Sr3Cu2Sc2O5S2 (space group I4/mmm) | PBE0 | unit-cell volume (28 atoms): 430.4 Å³ | volume per atom: 15.37 Å³
NiCo3Si4 (space group R3) | GFN1-xTB (tight binding) | unit-cell volume (hexagonal axes): 280.5 Å³ | number of atoms in the cell: 24
GaScCs2Br6 (space group Fm-3m) | r2SCAN+rVV10 | unit-cell volume: 1393 Å³ | number of formula units Z: 4
CaYLiS3 (space group C2/m) | PBEsol | unit-cell volume: 491.3 Å³ | number of formula units Z: 4
Li3RhO3 (space group P-31c) | r2SCAN | unit-cell volume: 250.0 Å³ | number of formula units Z: 4
WZr2Ge6 (space group C222) | TM (remark: doubtful: the cell isn't fully relaxed) | unit-cell volume: 297.9 Å³ | number of atoms in the cell: 18 | volume per atom: 16.55 Å³
Ag4Si3 (space group I4mm) | MACE-MPA-0 (machine-learned potential) | unit-cell volume: 233.3 Å³ | number of formula units Z: 2
RuAl7 (space group P4/mmm) | LDA | unit-cell volume (8 atoms): 118.2 Å³